cubic La3Po4 (I-43d, No. 220) was studied in r²SCAN, where its density equals 8.42 g/cm³, its energy above competing phases equals 20 meV/atom, its cohesive energy equals 4.46 eV/atom and its states at Fermi level equals 1.07 per eV per atom.
Mg4Mn5(AsO4)6 (I-4) was studied in r2SCAN+U, where its density equals 4.35 g/cm³ and its energy above competing phases equals -8 meV/atom.
tetragonal KCoFeO4 (I-4, No. 82) was studied in r²SCAN, where its density equals 3.00 g/cm³, its energy above competing phases equals 54 meV/atom and its cohesive energy equals 4.59 eV/atom.
Within GGA-PBE, rhombohedral Ni6Fe3Se4S4 (R3m, No. 160) is found to have a density of 6.01 g/cm³ and a cohesive energy of 4.22 eV/atom.